Simulation summary

Compound, Symmetry, Method, Result
Pt3Zn3Ge2, Pm, DFT (PBEsol), unit cell volume 124.7 Å³; number of formula units Z 1
PdSb2, Pa-3, r2SCAN+rVV10, volume of the unit cell 274.1 Å³; number of formula units Z 4